First-principles data

compound	symmetry	system	functional	remark	result
Ga2CuRu	P4/mmm	-	r²SCAN	-	N_4d(EF) of Ru in states/(eV·Ru atom) 0.37; N_3d(EF) of Cu in states/(eV·Cu atom) 0.14; N_4s(EF) of Ga in states/(eV·Ga atom) 0.078; N_4p(EF) of Ga in states/(eV·Ga atom) 0.19
ScGeF7	P2_1/m	hole carriers	HSE06 with spin–orbit coupling	The holes are so heavy that they may hop rather than move in bands, which the calculation assumes	maximum PF/τ at 300 K 9.4 ×10¹⁰ W/(m K² s); maximum PF/τ at 600 K 18 ×10¹⁰ W/(m K² s); maximum PF/τ at 900 K 19 ×10¹⁰ W/(m K² s)
LiLa2TaO6	P21/c	-	HSE	-	calculated band gap 5.6 eV
In4CdHgSe8	F-43m	-	r²SCAN+rVV10	-	magnetic moment per atom 0.0 μ_B/atom